First-principles data

With PBEsol, harmonic, at constant volume, we obtain for BLiO<sub>5</sub>U (#1) a PBEsol harmonic phonon heat capacity C<sub>V</sub> at 298 K of 140.0 J/(mol K).
With DFT (PBEsol), we obtain for B<sub>8</sub>Mg<sub>3</sub>Sc (#191) a mean linear thermal expansivity at 300 K of 7.261 10⁻⁶/K, a Gruneisen gamma at 300 K of 1.275, a C<sub>p</sub> at 300 K of 193.0 J/(mol K) and an entropy at 298.15 K of 133.4 J/(mol K).
With PET-OMAD-S (machine-learned potential), we obtain for A15 Mo3Si (Pm-3n) a lowest Γ-point phonon frequency excluding acoustic modes (imaginary reported as negative) of 148.9 1/cm, a mean linear thermal expansivity at 300 K of 5.594 10⁻⁶/K, a Gruneisen gamma at 300 K of 1.611, a C<sub>p</sub> at 300 K of 89.96 J/(mol K) and an entropy at 298.15 K of 98.16 J/(mol K). In experiments on it, the linear thermal expansion coefficient is 6.6 10⁻⁶/K (cubic, single crystal, 293 to 1073 K), the heat capacity is 93.1 J/(mol K) (single crystal, 298 K) and the standard entropy is 106.3 J/(mol K) (single crystal, 298 K).
Calculations on Li6Mg4O7 (R-3m) with PBEsol, quasi-harmonic to first order, at constant pressure yield a constant-pressure heat capacity at 300 K calculated with PBEsol of 311 J/(mol K).
With PBEsol, quasi-harmonic to first order, at constant pressure, we obtain for BaFOsP (#129) a constant-pressure heat capacity at 300 K calculated with PBEsol of 92.0 J/(mol K).
Calculations on GeLaPd (#44) with a learned potential, quasi-harmonic to first order, at constant pressure, on a structure that the potential relaxed and DFT didn't yield a constant-pressure heat capacity at 300 K from a machine-learning potential of 74.1 J/(mol K).
With PET-OMAD-S (machine-learned potential), we obtain for rock-salt rubidium bromide (RbBr) (#225) a mean linear thermal expansivity at 300 K of 43.11 10⁻⁶/K, a Gruneisen gamma at 300 K of 1.655, a C<sub>p</sub> at 300 K of 52.58 J/(mol K) and an entropy at 298.15 K of 108.78 J/(mol K). When it is measured, the linear thermal expansion coefficient is 38 10⁻⁶/K (NaCl type), the Grüneisen parameter is 1.47 (300 K), the heat capacity is 52.8 J/(mol K) (fcc, 298 K) and the standard entropy is 108.3 J/(mol K) (298.2 K, heat capacity integration).
Calculations on gamma''-NbNi3 (I4/mmm) with DFT (PBEsol) yield an entropy at 298.15 K of 114.44 J/(mol K).